{"compound": "cubic Cs2NaRhCl6", "space_group": "Fm-3m", "method": "PBEsol0", "unit cell volume [Å³]": 1052, "number of formula units Z": 4, "volume per atom [Å³]": 26.31}
{"compound": "CsCl-type CsBr", "method": "DFT (PBEsol)", "volume of the conventional unit cell [Å³]": 76.67, "number of atoms in the cell": 2}
{"compound": "orthorhombic In2GaBP4", "space_group": "Pmm2", "method": "DFT (PBEsol)", "volume of the unit cell [Å³]": 160.3, "number of formula units Z": 1}
{"compound": "cubic MnFeCo2", "space_group": "Fm-3m", "method": "DFT (r2SCAN)", "unit-cell volume [Å³]": 183.7, "number of formula units Z": 4, "volume per atom [Å³]": 11.48}